crystal & space group & theory & remark & result \\
\hline
sodium tantalum nitride NaTa$_3$N$_5$ & Cmcm & HSE06+SOC & - & intrinsic electrical conductivity in the c direction divided by the relaxation time at 300 K 130 ×10¹⁸ per Ω m s; intrinsic electrical conductivity in the c direction divided by the relaxation time at 600 K 130 ×10¹⁸ per Ω m s; intrinsic electrical conductivity in the c direction divided by the relaxation time at 900 K 120 ×10¹⁸ per Ω m s \\
bismuth indium sulfide Bi$_4$In$_2$S$_9$ & P$\bar{3}$c1 & r2SCAN+SOC & The undoped crystal's own electrons and holes change the coefficient by 10 μV/K or more up to 10¹⁸ per cm³ at 600 K and up to 10¹⁹ at 900 K, and the second set's often at heavier doping and lower temperature too. Those values hang on the gap, and on giving electrons and holes the same relaxation time. r2SCAN usually makes a gap too narrow. HSE06 gives these bands a gap of 0.86 eV & intrinsic σ/τ at 300 K 7.1e-06 ×10¹⁸ per Ω m s; intrinsic σ/τ at 600 K 0.0078 ×10¹⁸ per Ω m s; intrinsic σ/τ at 900 K 0.10 ×10¹⁸ per Ω m s \\
BaCdGe & P63/mmc & r2SCAN+SOC & The undoped crystal's own electrons and holes change the coefficient by 10 μV/K or more up to 10²⁰ per cm³ at 300 K, up to 10²⁰ at 600 K and up to 10²⁰ at 900 K, and the second set's often at heavier doping and lower temperature too. Those values, of which some even have their sign reversed, hang on the overlap, and on giving electrons and holes the same relaxation time. r2SCAN can close a real gap. HSE06 gives these bands no gap & intrinsic σ/τ at 300 K 20 ×10¹⁸ per Ω m s; intrinsic σ/τ at 600 K 23 ×10¹⁸ per Ω m s; intrinsic σ/τ at 900 K 28 ×10¹⁸ per Ω m s \\
Mg2HgSe3 & Cc & r2SCAN+SOC & - & σ/τ (undoped, best-conducting axis, 900 K) 0.00022 ×10¹⁸ per Ω m s; second-largest principal value of intrinsic σ/τ at 900 K 0.00018 ×10¹⁸ per Ω m s; electrical conductivity divided by relaxation time (undoped, third-best conducting axis, 900 K) 0.00017 ×10¹⁸ per Ω m s \\
wurtz-kesterite Ag$_2$CdSnS$_4$ & - & r2SCAN+SOC & The undoped crystal's own electrons and holes change the coefficient by 10 μV/K or more up to 10¹⁸ per cm³ at 900 K, and the second set's often at heavier doping and lower temperature too. Those values hang on the gap, and on giving electrons and holes the same relaxation time. r2SCAN usually makes a gap too narrow. HSE06 gives these bands a gap of 1.59 eV & intrinsic σ/τ at 600 K 0.00073 ×10¹⁸ per Ω m s; intrinsic σ/τ at 900 K 0.027 ×10¹⁸ per Ω m s \\
zirconium nickel phosphide Zr$_2$NiP$_2$ & P6$_3$/mmc & r2SCAN+SOC & The undoped crystal's own electrons and holes change the coefficient by 10 μV/K or more up to 10²¹ per cm³ at 300 K, up to 10²¹ at 600 K and up to 10²¹ at 900 K, and the second set's often at heavier doping and lower temperature too. Those values, of which some even have their sign reversed, hang on the overlap, and on giving electrons and holes the same relaxation time. r2SCAN can close a real gap. HSE06 gives these bands no gap & intrinsic σ/τ at 300 K 110 ×10¹⁸ per Ω m s; intrinsic σ/τ at 600 K 120 ×10¹⁸ per Ω m s; intrinsic σ/τ at 900 K 130 ×10¹⁸ per Ω m s \\
cadmium zinc selenide Cd$_4$ZnSe$_5$ & R3m & HSE06+SOC & - & intrinsic σ/τ at 900 K 0.00054 ×10¹⁸ per Ω m s \\
HfZr$_2$Ni$_3$PdAs$_4$ & Pm & HSE06+SOC & - & electrical conductivity divided by relaxation time (undoped, third-best conducting axis, 300 K) 16 ×10¹⁸ per Ω m s; electrical conductivity divided by relaxation time (undoped, third-best conducting axis, 600 K) 17 ×10¹⁸ per Ω m s; electrical conductivity divided by relaxation time (undoped, third-best conducting axis, 900 K) 18 ×10¹⁸ per Ω m s \\
AuSn2As3 & Cc & r2SCAN+SOC & The undoped crystal's own electrons and holes change the coefficient by 10 μV/K or more up to 10²⁰ per cm³ at 300 K, up to 10²⁰ at 600 K and up to 10²¹ at 900 K, and the second set's often at heavier doping and lower temperature too. Those values, of which some even have their sign reversed, hang on the overlap, and on giving electrons and holes the same relaxation time. r2SCAN can close a real gap. HSE06 gives these bands no gap & electrical conductivity divided by relaxation time (undoped, third-best conducting axis, 300 K) 17 ×10¹⁸ per Ω m s; electrical conductivity divided by relaxation time (undoped, third-best conducting axis, 600 K) 21 ×10¹⁸ per Ω m s; electrical conductivity divided by relaxation time (undoped, third-best conducting axis, 900 K) 28 ×10¹⁸ per Ω m s \\
PdGeS & Pca2$_1$ & HSE06+SOC & - & relaxation-time-normalized electrical conductivity of the undoped crystal parallel to the a axis at 300 K 0.00040 ×10¹⁸ per Ω m s; relaxation-time-normalized electrical conductivity of the undoped crystal parallel to the a axis at 600 K 0.10 ×10¹⁸ per Ω m s; relaxation-time-normalized electrical conductivity of the undoped crystal parallel to the a axis at 900 K 0.82 ×10¹⁸ per Ω m s; ratio of b-axis electrical conductivity to relaxation time at 300 K without doping 0.00034 ×10¹⁸ per Ω m s; ratio of b-axis electrical conductivity to relaxation time at 600 K without doping 0.087 ×10¹⁸ per Ω m s; ratio of b-axis electrical conductivity to relaxation time at 900 K without doping 0.74 ×10¹⁸ per Ω m s \\
lutetium telluride LuTe$_3$ & Cmcm & r2SCAN+SOC & The undoped crystal's own electrons and holes change the coefficient by 10 μV/K or more up to 10²⁰ per cm³ at 300 K, up to 10²¹ at 600 K and up to 10²¹ at 900 K, and the second set's often at heavier doping and lower temperature too. Those values, of which some even have their sign reversed, hang on the overlap, and on giving electrons and holes the same relaxation time. r2SCAN can close a real gap & intrinsic σ/τ at 300 K 710 ×10¹⁸ per Ω m s; intrinsic σ/τ at 600 K 720 ×10¹⁸ per Ω m s; intrinsic σ/τ at 900 K 720 ×10¹⁸ per Ω m s \\
sodium silver antimonide Na$_2$AgSb & Cmcm & r2SCAN+SOC & The undoped crystal's own electrons and holes change the coefficient by 10 μV/K or more up to 10¹⁸ per cm³ at 900 K, and the second set's often at heavier doping and lower temperature too. Those values hang on the gap, and on giving electrons and holes the same relaxation time. r2SCAN usually makes a gap too narrow. HSE06 gives these bands a gap of 0.99 eV & relaxation-time-normalized electrical conductivity of the undoped crystal parallel to the a axis at 600 K 0.0012 ×10¹⁸ per Ω m s; relaxation-time-normalized electrical conductivity of the undoped crystal parallel to the a axis at 900 K 0.033 ×10¹⁸ per Ω m s; ratio of b-axis electrical conductivity to relaxation time at 600 K without doping 0.0014 ×10¹⁸ per Ω m s; ratio of b-axis electrical conductivity to relaxation time at 900 K without doping 0.048 ×10¹⁸ per Ω m s; intrinsic electrical conductivity in the c direction divided by the relaxation time at 600 K 0.0023 ×10¹⁸ per Ω m s; intrinsic electrical conductivity in the c direction divided by the relaxation time at 900 K 0.079 ×10¹⁸ per Ω m s \\
As2Se3 & P-3m1 & r2SCAN+SOC & The undoped crystal's own electrons and holes change the coefficient by 10 μV/K or more up to 10¹⁸ per cm³ at 600 K and up to 10¹⁹ at 900 K, and the second set's often at heavier doping and lower temperature too. Those values, of which some even have their sign reversed, hang on the gap, and on giving electrons and holes the same relaxation time. r2SCAN usually makes a gap too narrow. HSE06 gives these bands a gap of 0.83 eV & relaxation-time-normalized electrical conductivity of the undoped crystal parallel to the a axis at 600 K 0.041 ×10¹⁸ per Ω m s; relaxation-time-normalized electrical conductivity of the undoped crystal parallel to the a axis at 900 K 0.58 ×10¹⁸ per Ω m s; intrinsic electrical conductivity in the c direction divided by the relaxation time at 600 K 0.016 ×10¹⁸ per Ω m s; intrinsic electrical conductivity in the c direction divided by the relaxation time at 900 K 0.22 ×10¹⁸ per Ω m s \\
iridium tin boride Ir$_6$Sn$_5$B$_2$ & P$\bar{6}$2m & HSE06+SOC & - & relaxation-time-normalized electrical conductivity of the undoped crystal parallel to the a axis at 300 K 150 ×10¹⁸ per Ω m s; relaxation-time-normalized electrical conductivity of the undoped crystal parallel to the a axis at 600 K 150 ×10¹⁸ per Ω m s; relaxation-time-normalized electrical conductivity of the undoped crystal parallel to the a axis at 900 K 150 ×10¹⁸ per Ω m s; intrinsic electrical conductivity in the c direction divided by the relaxation time at 300 K 260 ×10¹⁸ per Ω m s; intrinsic electrical conductivity in the c direction divided by the relaxation time at 600 K 270 ×10¹⁸ per Ω m s; intrinsic electrical conductivity in the c direction divided by the relaxation time at 900 K 270 ×10¹⁸ per Ω m s \\
LiBeSb & P63mc & r2SCAN+SOC & The undoped crystal's own electrons and holes change the coefficient by 10 μV/K or more up to 10¹⁸ per cm³ at 900 K, and the second set's often at heavier doping and lower temperature too. Those values hang on the gap, and on giving electrons and holes the same relaxation time. r2SCAN usually makes a gap too narrow. HSE06 gives these bands a gap of 1.12 eV & intrinsic σ/τ at 600 K 0.00086 ×10¹⁸ per Ω m s; intrinsic σ/τ at 900 K 0.035 ×10¹⁸ per Ω m s \\
beta-FeP$_4$ & - & r2SCAN+SOC & The undoped crystal's own electrons and holes change the coefficient by 10 μV/K or more up to 10¹⁸ per cm³ at 900 K, and the second set's often at heavier doping and lower temperature too. Those values hang on the gap, and on giving electrons and holes the same relaxation time. r2SCAN usually makes a gap too narrow & intrinsic σ/τ at 600 K 0.00033 ×10¹⁸ per Ω m s; intrinsic σ/τ at 900 K 0.021 ×10¹⁸ per Ω m s \\
ScPSe$_2$S$_2$ & P$\bar{1}$ & r2SCAN+SOC & - & intrinsic σ/τ at 900 K 0.00048 ×10¹⁸ per Ω m s \\
Ag$_6$SeSF$_2$ & P1 & r2SCAN+SOC & The undoped crystal's own electrons and holes change the coefficient by 10 μV/K or more up to 10¹⁸ per cm³ at 600 K and up to 10¹⁹ at 900 K, and the second set's often at heavier doping and lower temperature too. Those values, of which some even have their sign reversed, hang on the gap, and on giving electrons and holes the same relaxation time. r2SCAN usually makes a gap too narrow. HSE06 gives these bands a gap of 1.28 eV & intrinsic σ/τ at 600 K 0.0055 ×10¹⁸ per Ω m s; intrinsic σ/τ at 900 K 0.10 ×10¹⁸ per Ω m s \\
Al$_2$AsP & P$\bar{4}$m2 & r2SCAN+SOC & - & intrinsic σ/τ at 900 K 0.00045 ×10¹⁸ per Ω m s \\
Nd-Cd-Ga compound NdCdGa & P$\bar{6}$2m & r2SCAN+SOC & The undoped crystal's own electrons and holes change the coefficient by 10 μV/K or more up to 10²⁰ per cm³ at 300 K, up to 10²¹ at 600 K and up to 10²¹ at 900 K, and the second set's often at heavier doping and lower temperature too. Those values, of which some even have their sign reversed, hang on the overlap, and on giving electrons and holes the same relaxation time. r2SCAN can close a real gap. In the DFT code and without spin-orbit coupling, HSE06 gives these bands no gap & intrinsic σ/τ at 300 K 40 ×10¹⁸ per Ω m s; intrinsic σ/τ at 600 K 41 ×10¹⁸ per Ω m s; intrinsic σ/τ at 900 K 45 ×10¹⁸ per Ω m s \\
Hf$_2$ZrNiPd$_3$As$_4$ & Pm & r2SCAN+SOC & The undoped crystal's own electrons and holes change the coefficient by 10 μV/K or more up to 10²⁰ per cm³ at 300 K, up to 10²¹ at 600 K and up to 10²¹ at 900 K, and the second set's often at heavier doping and lower temperature too. Those values, of which some even have their sign reversed, hang on the overlap, and on giving electrons and holes the same relaxation time. r2SCAN can close a real gap. HSE06 gives these bands no gap & electrical conductivity divided by relaxation time (undoped, third-best conducting axis, 300 K) 11 ×10¹⁸ per Ω m s; electrical conductivity divided by relaxation time (undoped, third-best conducting axis, 600 K) 12 ×10¹⁸ per Ω m s; electrical conductivity divided by relaxation time (undoped, third-best conducting axis, 900 K) 14 ×10¹⁸ per Ω m s \\
YCuSeS & P3m1 & r2SCAN+SOC & - & relaxation-time-normalized electrical conductivity of the undoped crystal parallel to the a axis at 900 K 0.0026 ×10¹⁸ per Ω m s; intrinsic electrical conductivity in the c direction divided by the relaxation time at 900 K 0.00094 ×10¹⁸ per Ω m s \\
Dy-Mg-In compound DyMgIn & P$\bar{6}$2m & HSE & - & intrinsic σ/τ at 300 K 74 ×10¹⁸ per Ω m s; intrinsic σ/τ at 600 K 73 ×10¹⁸ per Ω m s; intrinsic σ/τ at 900 K 74 ×10¹⁸ per Ω m s \\
CuGeSiP$_3$ & Cm & r2SCAN+SOC & The undoped crystal's own electrons and holes change the coefficient by 10 μV/K or more up to 10²⁰ per cm³ at 300 K, up to 10²⁰ at 600 K and up to 10²⁰ at 900 K, and the second set's often at heavier doping and lower temperature too. Those values, of which some even have their sign reversed, hang on the overlap, and on giving electrons and holes the same relaxation time. r2SCAN can close a real gap. HSE06 gives these bands a gap of 0.37 eV & electrical conductivity divided by relaxation time (undoped, third-best conducting axis, 300 K) 1.8 ×10¹⁸ per Ω m s; electrical conductivity divided by relaxation time (undoped, third-best conducting axis, 600 K) 3.7 ×10¹⁸ per Ω m s; electrical conductivity divided by relaxation time (undoped, third-best conducting axis, 900 K) 5.8 ×10¹⁸ per Ω m s \\
ZnGeAsP & R3m & r2SCAN+SOC & The undoped crystal's own electrons and holes change the coefficient by 10 μV/K or more up to 10²⁰ per cm³ at 300 K, up to 10²⁰ at 600 K and up to 10²⁰ at 900 K, and the second set's often at heavier doping and lower temperature too. Those values, of which some even have their sign reversed, hang on the overlap, and on giving electrons and holes the same relaxation time. r2SCAN can close a real gap. HSE06 gives these bands a gap of 0.04 eV & intrinsic σ/τ at 300 K 4.1 ×10¹⁸ per Ω m s; intrinsic σ/τ at 600 K 10 ×10¹⁸ per Ω m s; intrinsic σ/τ at 900 K 18 ×10¹⁸ per Ω m s \\
platinum sulfide Pt$_2$S$_3$ & R$\bar{3}$m & r2SCAN+SOC & The undoped crystal's own electrons and holes change the coefficient by 10 μV/K or more up to 10²¹ per cm³ at 300 K, up to 10²¹ at 600 K and up to 10²¹ at 900 K, and the second set's often at heavier doping and lower temperature too. Those values hang on the overlap, and on giving electrons and holes the same relaxation time. r2SCAN can close a real gap. HSE06 gives these bands no gap & intrinsic σ/τ at 300 K 150 ×10¹⁸ per Ω m s; intrinsic σ/τ at 600 K 150 ×10¹⁸ per Ω m s; intrinsic σ/τ at 900 K 150 ×10¹⁸ per Ω m s \\
silver chromium oxide Ag$_2$Cr$_2$O$_7$ & P$\bar{1}$ & r2SCAN+SOC & The undoped crystal's own electrons and holes change the coefficient by 10 μV/K or more up to 10¹⁸ per cm³ at 900 K, and the second set's often at heavier doping and lower temperature too. Those values hang on the gap, and on giving electrons and holes the same relaxation time. r2SCAN usually makes a gap too narrow. HSE06 gives these bands a gap of 2.42 eV & intrinsic σ/τ at 900 K 0.0016 ×10¹⁸ per Ω m s \\
SrInAsO & P63mc & HSE06+SOC & - & relaxation-time-normalized electrical conductivity of the undoped crystal parallel to the a axis at 900 K 0.00020 ×10¹⁸ per Ω m s; intrinsic electrical conductivity in the c direction divided by the relaxation time at 900 K 5.7e-05 ×10¹⁸ per Ω m s \\
Cd$_5$TeS$_4$ & I$\bar{4}$m2 & r2SCAN+SOC & The undoped crystal's own electrons and holes change the coefficient by 10 μV/K or more up to 10¹⁸ per cm³ at 900 K, and the second set's often at heavier doping and lower temperature too. Those values hang on the gap, and on giving electrons and holes the same relaxation time. r2SCAN usually makes a gap too narrow. HSE06 gives these bands a gap of 1.21 eV & relaxation-time-normalized electrical conductivity of the undoped crystal parallel to the a axis at 600 K 0.0020 ×10¹⁸ per Ω m s; relaxation-time-normalized electrical conductivity of the undoped crystal parallel to the a axis at 900 K 0.052 ×10¹⁸ per Ω m s; intrinsic electrical conductivity in the c direction divided by the relaxation time at 600 K 0.0016 ×10¹⁸ per Ω m s; intrinsic electrical conductivity in the c direction divided by the relaxation time at 900 K 0.040 ×10¹⁸ per Ω m s \\
Bi$_2$Ge$_2$Te$_5$ & R3m & r2SCAN+SOC & The undoped crystal's own electrons and holes change the coefficient by 10 μV/K or more up to 10¹⁹ per cm³ at 300 K, up to 10²⁰ at 600 K and up to 10²⁰ at 900 K, and the second set's often at heavier doping and lower temperature too. Those values, of which some even have their sign reversed, hang on the overlap, and on giving electrons and holes the same relaxation time. r2SCAN can close a real gap. HSE06 gives these bands no gap & intrinsic σ/τ at 300 K 4.8 ×10¹⁸ per Ω m s; intrinsic σ/τ at 600 K 8.0 ×10¹⁸ per Ω m s; intrinsic σ/τ at 900 K 11 ×10¹⁸ per Ω m s \\
silver copper zirconium telluride AgCuZrTe$_3$ & C2/m & HSE06+SOC & - & σ/τ (undoped, best-conducting axis, 300 K) 0.00014 ×10¹⁸ per Ω m s; σ/τ (undoped, best-conducting axis, 600 K) 0.071 ×10¹⁸ per Ω m s; σ/τ (undoped, best-conducting axis, 900 K) 0.68 ×10¹⁸ per Ω m s; second-largest principal value of intrinsic σ/τ at 300 K 3.2e-05 ×10¹⁸ per Ω m s; second-largest principal value of intrinsic σ/τ at 600 K 0.016 ×10¹⁸ per Ω m s; second-largest principal value of intrinsic σ/τ at 900 K 0.16 ×10¹⁸ per Ω m s \\
Cu$_2$HgSiTe$_2$Se$_2$ & C2 & HSE06+SOC & - & intrinsic σ/τ at 600 K 0.0015 ×10¹⁸ per Ω m s; intrinsic σ/τ at 900 K 0.036 ×10¹⁸ per Ω m s \\